Simulation summary

| crystal | space group | method | remark | result |
|---|---|---|---|---|
| tetragonal carbon ditelluride | P4_2/mnm | r2SCAN+D3(BJ) | - | conventional cell volume (6 atoms) 218.5 Å³ |
| trigonal LaLuGeN2O2 | P3m1 | DFT (PBEsol) | - | cell volume V 113.4 Å³; number of formula units Z 1; volume per atom 16.20 Å³ |
| cubic Rb2AgBiBr6 | Fm-3m | PET-OMat-S (machine-learned potential) | - | unit cell volume 1486 Å³; number of atoms in the cell 40 |
| orthorhombic Mn2CoGa | Cmcm | DFT (r2SCAN) | - | volume of the unit cell 209.0 Å³; number of formula units Z 4 |
| monoclinic Ge2Sn7C3 | Cm | DFT (r2SCAN) | - | volume of the unit cell 535.0 Å³; number of formula units Z 2 |
| trigonal SrTiO | P-3m1 | DFT (r2SCAN) | - | unit cell volume (Z = 2) 105.3 Å³ |
| orthorhombic SrO3 | Aea2 | DFT (PBEsol) | - | conventional cell volume (Z = 4) 225.8 Å³; volume per atom 14.12 Å³ |
| trigonal VNbC | P3m1 | DFT (PBEsol) | - | cell volume V (Z = 1) 36.75 Å³; volume per atom 12.25 Å³ |
| trigonal Sn2CdS3 | P-3m1 | DFT (PBE) | - | conventional cell volume (Z = 1) 142.0 Å³; volume per atom 23.66 Å³ |
| hexagonal Laves phase LaOs2 | - | BLYP | - | unit cell volume 245.2 Å³; number of atoms in the cell 12 |
| monoclinic CaGe2SiS5 | Cm | MACE-MPA-0 (machine-learned potential) | - | unit-cell volume (Z = 2) 396.0 Å³ |
| LiCa2RuO6 | I4/m | DFT (r2SCAN) | - | cell volume (20 atoms) 219.7 Å³; volume per atom 10.98 Å³ |
| tetragonal Ru3Rh2Al5 | P4/mmm | DFT (PBEsol) | - | cell volume V (Z = 1) 131.5 Å³ |
| Pt4Pd2Si3 | Amm2 | PET-OMat-S (machine-learned potential) | - | unit cell volume 264.1 Å³; number of formula units Z 2 |
| rhombohedral HfSi3O8 | R3m | DFT (PBEsol) | - | cell volume V (hexagonal axes, 36 atoms) 724.1 Å³ |
| monoclinic SnGe | C2/m | DFT (r2SCAN) | - | unit-cell volume 459.2 Å³; number of formula units Z 8 |
| Sc2Os | I4/mmm | DFT (r2SCAN) | - | conventional cell volume 121.3 Å³; number of formula units Z 2 |
| monoclinic TiAu2Zn6 | C2/m | DFT (r2SCAN) | - | cell volume V (18 atoms) 279.2 Å³ |
| InSe | Pnnm | MACE-MPA-0 (machine-learned potential) | - | unit cell volume 230.0 Å³; number of formula units Z 4; volume per atom 28.76 Å³ |
| orthorhombic VNi2 | Cmcm | DFT (r2SCAN) | - | unit-cell volume 134.5 Å³; number of formula units Z 4; volume per atom 11.21 Å³ |
| monoclinic HfSnS3Se | Cm | rVV10 | doubtful: it relaxed to a cell whose proportions differ from the given one's by over 8% | unit cell volume (Z = 2) 289.4 Å³ |
| tetragonal LaAu2Sn2 | P4/nmm | PET-MAD-S 1.6 (machine-learned potential) | - | cell volume (10 atoms) 241.9 Å³ |
| tetragonal K2ZnSnSe4 | I-42m | DFT-LDA | - | unit cell volume 399.2 Å³; number of formula units Z 2 |
| rhombohedral Ti4ZrMo3C4 | R3m | DFT (r2SCAN) | - | conventional cell volume (hexagonal axes, Z = 3) 477.9 Å³ |